Q: What does r2SCAN with HSE06 band edges give for the Co_{Al} defect in kappa-Al₂O₃ (site 4a at 0.18 0.66 0.01)?
A: The zero-phonon line (ZPL) for electron capture at q = +1 is 5.57 eV, the relaxation energy for electron capture in charge state +1 is 0.93 eV, the average phonon energy ⟨ħω⟩ for electron trapping at a defect of charge +1 is 87 meV, the lower bound on the Huang–Rhys factor S for electron capture in charge state +1 is 10.7, the classical NMP barrier (e⁻ capture, initial charge state +1) is 5.75 eV and the free-to-bound emission peak (radiative electron capture, initial q = +1) is 4.64 eV.

Q: What does HSE06 give for N₁₂P₆SeZn₄ [I4̄3m]?
A: The high-frequency dielectric constant ε∞ is 4.13, the index of refraction is 2.03, the birefringence Δn is 0.000, the below-gap reflectance is 0.116 and the electronic polarizability is 33.9 Å³ per formula unit.

Task: estimate the r2SCAN+rVV10 result for F₈Ga₂Pd [C2/m] (at 1 GPa).
Answer: maximum distance from Ga to its first-shell neighbors 2.001 angstrom and volume change -1.691 %

Q: What does r2SCAN+U give for IKNiO₆ [P312]?
A: The a-axis lattice thermal conductivity κ_lat at 300 K (r2SCAN+U, phonon BTE) is 12.90 W/(m K), the b-axis lattice thermal conductivity κl at T = 300 K from Boltzmann transport theory at the r²SCAN+U level is 12.90 W/(m K), the c-axis lattice thermal conductivity at 300 K from the Boltzmann transport equation with r2SCAN+U is 1.57 W/(m K), the phonon thermal conductivity κph in the direction where it is highest, from the Boltzmann equation with r2SCAN+U at 300 K is 12.90 W/(m K), the phonon mean free path at 50% cumulative lattice thermal conductivity at 300 K (BTE, r2SCAN+U) is 26.0 nm and the r2SCAN+U BTE mean phonon thermal conductivity at 300 K neglecting phonon-isotope scattering is 9.24 W/(m K).

Q: What does r2SCAN+rVV10 give for Cl₆InLiPb [P3̄1c]?
A: The electron effective mass in the ab plane is 1.3 m₀ and the electron mass parallel to the c-axis is 1.0 m₀.

Task: estimate the r2SCAN+U result for AgZnFeF6 [P-31c] (at 300 K).
Answer: cubic-to-harmonic force ratio in percent at classical thermal displacements 23, % of heat-carrying phonon scattering from 4ph processes 17 and tunnelling contribution as a percentage of thermal conductivity 24

Q: What does r2SCAN+rVV10 with HSE06 band edges give for Ta(110) on an AlInN₂(100) [wurtzite (11-20)] substrate, fit 2 (remark: this method failed a lab check: a barrier's change between two metals on one substrate)?
A: The Schottky barrier to the conduction band is 0.211 eV and the Schottky barrier to the valence band is 2.30 eV.

Q: What does r2SCAN give for Ba3Au2In7 [R-3m]?
A: The unscreened plasma frequency is 4.37 eV, the rms band velocity at the Fermi level is 6.49 ×10⁵ m/s, the product of resistivity and mean free path is 18.0 ×10⁻¹⁶ Ω m², the minimum unscreened plasma frequency is 4.08 eV, the largest intraband plasma frequency is 4.52 eV and the ρ × λ (best axis) is 17.1 ×10⁻¹⁶ Ω m².

Q: What does r2SCAN+rVV10 with HSE06 band edges give for P-3m1 Ti2O(0001) on R-3m RbLaS2(0001) (remark: this method failed a lab check: a barrier's change between two metals on one substrate)?
A: The Schottky barrier to the conduction band is 3.07 eV and the Schottky barrier to the valence band is 0.35 eV.

Task: estimate the r2SCAN+rVV10 result for Ba₃BiSb [P2₁/c].
Answer: energy above the ground-state hull 36 meV per atom, cohesive energy 3.61 eV/atom, density ρ 5.47 g cm⁻³ and formation energy E_f calculated with spin–orbit coupling (SOC) -1.196 eV/atom

Task: estimate the r2SCAN result for As₂Ga₃InP₂ [R3m] (+2.25% shear strain between [0001] and [1-100]).
Answer: energy relative to the unstrained structure 1.434 meV per atom and shear component of the stress tensor 0.900 GPa

Q: What does r2SCAN give for Ga₃Ni₂Sr [Cmcm]?
A: The unsigned quadrupole coupling constant (QCC) of Ni is 7.06 MHz and the highest nuclear quadrupole resonance frequency of nickel is 3.65 MHz.

Q: What does r2SCAN+U give for CaCoSi4O10 [Ccce]?
A: The me* is 2.80 m₀.

Task: estimate the MACE-MPA-0 (machine-learned potential) result for SrSnTeO6 [P312].
Answer: formation enthalpy -1.98 eV/atom

Task: estimate the r2SCAN result for ZrPt2Zn [Fm-3m].
Answer: V/N 16.6 Å^3/atom

Task: estimate the r2SCAN+rVV10 with HSE06 band edges result for P63/mcm Zr5Al3C(10-10) on P4/nmm SnO(001) (remark: this method failed a lab check: a barrier's change between two metals on one substrate).
Answer: Schottky barrier to the conduction band -0.0528 eV and Schottky barrier to the valence band 0.295 eV

Q: What does r2SCAN+rVV10 with HSE06 band edges give for Si on As's site in RbGe3As3 [Pnma] (site 4c at 0.04 0.25 0.87, in the growth that favours it most)?
A: The ΔEf(q = 0) with the Fermi energy at the VBM is 1.31 eV and the ΔEf(q = -1) with the Fermi energy at the VBM is 1.37 eV.

Q: What does r2SCAN+rVV10 give for Cl₃F₄Mn [P1̄]?
A: The Mn 3d PDOS per atom integrated over occupied states is 4.6, the normalized first moment of the occupied Mn 3d projected density of states about EF is -4.23 eV, the Cl 3p PDOS per atom integrated over occupied states is 4.8, the normalized first moment of the occupied Cl 3p projected density of states about EF is -2.63 eV, the F 2p PDOS per atom integrated over occupied states is 5.5 and the normalized first moment of the occupied F 2p projected density of states about EF is -4.40 eV.

Q: What does SevenNet-0 (machine-learned potential) give for CdLaMgSc [F4̄3m] (+2% uniaxial strain along [100])?
A: The V/N is 26.7 Å^3/atom.

Q: What does r2SCAN+rVV10 give for a-Si₀.₅₂Al₀.₂Na₀.₁₆B₀.₁₂O₁.₆ (remark: a learned potential made the glass)?
A: The isochoric specific heat capacity from harmonic phonons at 500 K is 1.02 J g⁻¹ K⁻¹ and the isochoric specific heat capacity from harmonic phonons at 600 K is 1.08 J g⁻¹ K⁻¹.

Task: estimate the r2SCAN+rVV10 result for Bi2In4S9 [P21/m] (at 300 K).
Answer: Λ_median of heat-carrying phonons 5.0 nm, median group velocity vg of the heat carriers 1.3 km/s and median τ of heat-carrying phonons 4.3 ps

Task: estimate the r2SCAN result for CaSc₅Zn₆ [Immm].
Answer: abs. cross section per particle volume (small sphere in water, 400–700 nm) 18 μm²/μm³ and abs. cross section per particle volume (small sphere in water, 700–1350 nm) 8.5 μm²/μm³

Task: estimate the HSE06 result for K₄Se₈Sn₃ [Ccce].
Answer: calculated smallest direct band-gap energy Eg,dir 2.42 eV, calculated SOC-corrected band gap 2.35 eV and calculated spin-orbit-corrected direct band-gap energy 2.35 eV

Task: estimate the r2SCAN result for Ca₆Ge₂NO [Fm3̄m].
Answer: formation enthalpy -1.32 eV/atom

Q: What does r2SCAN+rVV10 give for a PtSe₂(0001)/rhombohedral MoS₂(0001) junction?
A: The shortest nearest-neighbor distance across the interface is 3.42 angstrom and the interface dipole potential step ΔV is -0.04 eV.

Q: What does HSE06 give for BiNbO₄ (111̄) [C2/c] (outermost layer O (out of BiO), subsurface Bi (out of BiO) and O, from the bulk band edges)?
A: The surface electron affinity (EA) is 3.41 eV.

Task: estimate the HSE06 result for the F_{O} defect in O₃SeSr [P2₁/m] (site 2e at 0.83 0.25 0.89).
Answer: (+1/0) charge transition level above the VBM 2.78 eV, (+1/0) charge transition level below the CBM 2.37 eV, (0/-1) charge transition level above the VBM 2.94 eV and (0/-1) charge transition level below the CBM 2.21 eV

Task: estimate the HSE06 result for HfNb₅ [Cmmm] (at 7.5 GPa).
Answer: lowest ω_opt(Γ) (< 0 if imaginary) 83.35 cm-1

Q: What does HSE06 give for BaCo₂F₈Zn [P1̄]?
A: The magnitude of the largest Co magnetic moment within atomic spheres is 2.59 Bohr magnetons.

Task: estimate the r2SCAN result for BrCsO₃ [R3m].
Answer: Cs-site Vzz 2.74 ×10²¹ V/m², EFG asymmetry parameter η at the Cs site 0.00, unsigned quadrupole coupling constant (QCC) of Cs 0.228 MHz, highest nuclear quadrupole resonance frequency of cesium 0.049 MHz, Br-site Vzz -45.5 ×10²¹ V/m² and EFG asymmetry parameter η at the Br site 0.00

Q: What does HSE06 give for Ba₄Br₃I₂P [Cm]?
A: The calculated band-gap energy is 2.42 eV.

Q: What does HSE06 give for the H_{O} defect in a-Al-O-N (42.9 at.% O and 14.3 at.% N, balance Al) (remark: this method failed its lab check in oxides; a learned potential made the glass)?
A: The standard deviation over sites of the +1/0 transition level above the valence band edge is 0.30 eV, the standard deviation over sites of the 0/-1 transition level above the valence band edge is 0.73 eV and the standard deviation over sites of the +1/-1 transition level above the valence band edge is 0.48 eV.